r²SCAN predicts that KLi2TaO4 (#40) has a unit cell volume (Z = 4) of 450.9 Å³.

r²SCAN gives HgAl2Se2Te2 (#5) a unit-cell volume (14 atoms) of 414.7 Å³.

r²SCAN gives Ti3Ag5 (#38) a unit-cell volume (Z = 2) of 274.2 Å³.

PW91 predicts that PbGe2C (#187) has a unit-cell volume (Z = 2) of 178.3 Å³ and a volume per atom of 22.29 Å³.

r²SCAN predicts that Zn3Ga12Al (#2) has a volume of the conventional unit cell (Z = 1) of 279.7 Å³ and a volume per atom of 17.48 Å³.

GGA-PBEsol gives Y8Si5C (#82) a cell volume of 626.0 Å³, a number of atoms in the cell of 28 and a volume per atom of 22.36 Å³.

LDA predicts that ScTa3C4 (Pm-3m) has a conventional cell volume of 86.80 Å³ and a number of atoms in the cell of 8.

MS2 predicts that Pb2NbO2(SeO3)2Cl (#4) has a unit-cell volume of 467.3 Å³ and a number of formula units Z of 2.

r²SCAN predicts that TbNiB4 (I4/mmm) has a volume of the unit cell of 481.4 Å³ and a number of atoms in the cell of 48.

HSE gives Li2ZnGeS4 (#31) a unit-cell volume of 320.2 Å³ and a number of formula units Z of 2.

PET-OMAD-S (machine-learned potential) predicts that InBN2 (#156) has a unit cell volume of 41.86 Å³, a number of formula units Z of 1 and a volume per atom of 10.47 Å³.

r2SCAN+D3(BJ)-ATM gives Sc6AlGaSi4 (C2/m) a conventional cell volume of 442.6 Å³ and a number of formula units Z of 2.

HSE predicts that BaHfP2O8 (#12) has a volume of the conventional unit cell (Z = 2) of 359.4 Å³.

GGA-PBEsol predicts that WCrO6 (#123) has a cell volume of 102.4 Å³ and a number of atoms in the cell of 8.

r²SCAN predicts that tetragonal AISe has a unit cell volume of 449.1 Å³, a number of formula units Z of 4 and a volume per atom of 28.07 Å³.

MACE-MPA-0 (machine-learned potential) predicts that Ti2RuFeO6 (#8) (remark: doubtful: it relaxed to a cell whose proportions differ from the given one's by over 8%) has a cell volume V of 296.3 Å³ and a number of formula units Z of 2.

vdW-DF2 gives CuNCO (#63) (remark: doubtful: it relaxed to a cell whose proportions differ from the given one's by over 8%) a volume of the unit cell (Z = 4) of 236.0 Å³ and a volume per atom of 14.75 Å³.

HSEsol gives Ta2PtNiCu2Al2 (#115) a unit cell volume (8 atoms) of 111.5 Å³.

PBEsol+U gives Ba3CdP2O (#123) a conventional cell volume (Z = 1) of 218.9 Å³ and a volume per atom of 31.28 Å³.

PET-OMat-S (machine-learned potential) predicts that half-Heusler TiPtGe (#216) has a volume of the unit cell (12 atoms) of 214.8 Å³.

GGA-PBEsol predicts that MgLaAlPb2 (#156) has a volume of the conventional unit cell (5 atoms) of 142.7 Å³.

r²SCAN predicts that MgHfPt2 (P4/mmm) has a unit-cell volume of 69.24 Å³ and a number of atoms in the cell of 4.

HSE predicts that CrBr3 (chromic bromide) (#148) has a volume of the conventional unit cell (hexagonal axes) of 749.8 Å³ and a number of atoms in the cell of 24.

MEAM (force field) predicts that 2H-elemental silicon has a volume of the conventional unit cell (4 atoms) of 80.43 Å³.